According to PET-OMAD-S (machine-learned potential), Sc3InN4 (R-3m, rhombohedral) has a cell volume V (hexagonal axes) of 275.9 Å³ and a number of atoms in the cell of 24.
According to PET-OMat-S (machine-learned potential), Pb2CdSn2S5 (R-3m, rhombohedral) has a volume of the unit cell (hexagonal axes) of 748.1 Å³, a number of atoms in the cell of 30 and a volume per atom of 24.94 Å³.
According to r²SCAN+rVV10, PdS2 (Cc, monoclinic) has a volume of the unit cell of 469.2 Å³ and a number of formula units Z of 8.
According to DFT (r2SCAN), CdZnS2 (P-4m2, tetragonal) has a unit cell volume of 89.16 Å³, a number of formula units Z of 1 and a volume per atom of 22.29 Å³.
At the GFN1-xTB (tight binding) level, GaAl2As3 (P3m1, trigonal) shows a cell volume V of 134.6 Å³ and a number of formula units Z of 1.
According to DFT (LDA), β′-TiNi2Al has a cell volume (16 atoms) of 192.5 Å³.
At the DFT (r2SCAN) level, La6Al2O (Fm-3m, cubic) shows a unit cell volume (Z = 4) of 1035 Å³.
At the DFT (r2SCAN) level, Y2NiAu (Amm2, orthorhombic) shows a cell volume (8 atoms) of 176.6 Å³.